- In3PtLa4 in No. 25: HSE06 (remark: without LO-TO splitting) highest phonon wavenumber at q = 0 (without LO–TO splitting) 148 cm⁻¹
- Ga3RhY in No. 221: r2SCAN density of states at the Fermi energy 0.44 per eV per atom
- SnCuPtZr in No. 216: HSE06 (remark: without LO-TO splitting) highest phonon wavenumber at q = 0 (without LO–TO splitting) 169 cm⁻¹
- Sr2MgIr2Ga in Ibam: r2SCAN reflectance (λ = 450 nm) 54 %, reflectance (λ = 550 nm) 55 %, reflectance (λ = 633 nm) 58 %, reflectance (λ = 650 nm) 58 %
- ErH3S3O12-II: r2SCAN valence-band separation E_v1 − E_v2 0.00 eV
- KAl3(SO4)2(OH)6 in R-3m: r2SCANh second-order elastic constant C33 70.1 GPa, second-order elastic constant C44 44.8 GPa, second-order elastic constant C66 72.4 GPa
- PdRu4Hf5 in No. 123: r2SCAN N_5d(E_F) of Hf in states/(eV·Hf atom) 0.47, N_4d(E_F) of Ru in states/(eV·Ru atom) 0.27, N_4d(E_F) of Pd in states/(eV·Pd atom) 0.40
- W3Lu2Ba6O18 in No. 166: HSE06 calculated smallest valence-to-conduction band separation at the same k-point 4.16 eV, calculated E_g (with SOC) 4.07 eV, calculated min. direct gap (incl. SOC) 4.07 eV
- MgTi2O4 in P1: r2SCAN+U elastic tensor component C45 0.9 GPa, elastic tensor component C46 -2.5 GPa, elastic tensor component C56 -24.0 GPa
- CuCaAsO4 in No. 74: r2SCAN+SOC valence-band spin-splitting energy 0.00 meV, valence-band spin-splitting strength α_v 0.00 eV Å, CB spin splitting 0.00 meV, conduction-band spin-splitting coefficient α 0.00 eV Å
- B0.969Ga0.031P in No. 216, random-alloy phase: r2SCAN enthalpy of mixing 28.6 meV/atom, alloy interaction parameter 1.920 eV per shared site, ρ_calc 3.04 g cm⁻³, (V − V_Vegard)/V_Vegard 0.0 %
- PaHBr2 in No. 160: r2SCAN+rVV10 current spin polarisation P 100 %